GeO6Si2 [C2, monoclinic] by rigid-ion Morse (force field) => unit cell volume (18 atoms) 247.4 Å³, volume per atom 13.74 Å³
LiAg5I6 [P31m] by DFT (PBEsol) => unit cell volume 398.6 Å³, number of formula units Z 1, volume per atom 33.21 Å³
Nb2Mo3 [C2/m] by hybrid DFT (HSE06) => cell volume 162.1 Å³, number of atoms in the cell 10, volume per atom 16.21 Å³
AgF6Sn [P2_1/c, monoclinic] by DFT (r2SCAN) => conventional cell volume 225.8 Å³, number of formula units Z 2, volume per atom 14.11 Å³
Ba2ZnCd3Al2Si2 [C2] by hybrid DFT (HSE06) => unit cell volume (20 atoms) 479.3 Å³
Ba3Hf2MnO9 [P-3m1] by rMS-RPBEl => unit-cell volume 205.8 Å³, number of atoms in the cell 15
S [P3221] by DFT (LDA) (remark: doubtful: it relaxed to a cell whose proportions differ from the given one's by over 8%) => unit cell volume (3 atoms) 62.23 Å³, volume per atom 20.74 Å³
SSeSn [Pccm, orthorhombic] by PET-OMat-S+D3(BJ) (machine-learned potential) => cell volume (Z = 4) 362.1 Å³
MgSO4 [Cmcm] by DFT (r2SCAN) => conventional cell volume 264.7 Å³, number of atoms in the cell 24
Cs4Au2BiSb [Amm2] by hybrid DFT (HSE06) => unit cell volume 707.3 Å³, number of formula units Z 2
Cs3S3Ti [Cmce, orthorhombic] by DFT (r2SCAN) => unit cell volume 1982 Å³, number of formula units Z 8
titanium orthosilicate [P2_1, monoclinic] by DFT (PBEsol) (remark: doubtful: it relaxed to a cell whose proportions differ from the given one's by over 8%) => unit cell volume 249.2 Å³, number of atoms in the cell 12, volume per atom 20.77 Å³
Bi5SbTe9 [Cm, monoclinic] by rVV10 => volume of the unit cell 1075 Å³, number of atoms in the cell 30
C2La2Re [Pnma, orthorhombic] by DFT (PBEsol) => volume of the conventional unit cell 372.2 Å³, number of atoms in the cell 20
wurtzite gallium(III) arsenide by DFT (PBEsol) => volume of the unit cell 90.66 Å³, number of formula units Z 2, volume per atom 22.67 Å³
perovskite lutetium chromite by r2SCAN+U => conventional cell volume (Z = 4) 212.8 Å³